DFT results

[r²SCAN] Sc₃CoAl₃Si₂ [P6̄2m, No. 189]: imaginary part of the dielectric constant due to interband transitions at 0.5 eV = 9.4, imaginary part of the dielectric constant due to interband transitions at 0.75 eV = 8.0, imaginary part of the dielectric constant due to interband transitions at 1 eV = 21, imaginary part of the dielectric constant due to interband transitions at 1.25 eV = 23, imaginary part of the dielectric constant due to interband transitions at 1.5 eV = 24, imaginary part of the dielectric constant due to interband transitions at 2 eV = 23
[optB88-vdW] Hf₂NbCN₂ [I4mm, No. 107], substitutional Ta impurity at the Hf site (next to 4 C and 2 N), on 1 of 10 sublattice sites: electronic density of states near the Fermi level (within about 0.4 eV) = 0.312 states/eV per atom
[r2SCAN+rVV10] non-crystalline Si-N-O (12 at.% N and 7 at.% O, balance Si, 2.475 g/cc) (remark: a learned potential made the glass): ε∞ = 15.5, εs = 18.2
[r²SCAN] Ag2CuPO4 [P1]: Vzz(Cu) = 2.02 ×10²¹ V/m², EFG asymmetry parameter η at the Cu site = 0.55, unsigned quadrupole coupling constant (QCC) of Cu = 10.7 MHz, highest NQR transition frequency for Cu = 5.64 MHz, Vzz(P) = -1.40 ×10²¹ V/m², EFG asymmetry parameter η at the P site = 0.99
[r²SCAN] Ti₃NbN₄ [Pm3̄m, No. 221]: modulus of rigidity (G) = 190 GPa, elastic modulus = 472 GPa, Poisson's coefficient ν = 0.24, mass density = 6.17 g/cm^3, bulk modulus (K) = 305 GPa, universal anisotropic index = 0.31
[r²SCAN] Ir₃Pt [R3̄m, No. 166]: intensity reflection coefficient at 450 nm = 75 %, intensity reflection coefficient at 550 nm = 75 %, intensity reflection coefficient at 633 nm = 77 %, intensity reflection coefficient at 650 nm = 77 %
[r2SCAN+U] Li4Ni3Co3O12 [P-1]: cell volume per atom = 9 Å^3/atom
[r²SCAN] m-hafnium dioxide, complex formed by a substitutional Mg impurity at the Hf site and a substitutional Zr impurity at the Hf site: ε(0/2-) − Ev = 0.46 eV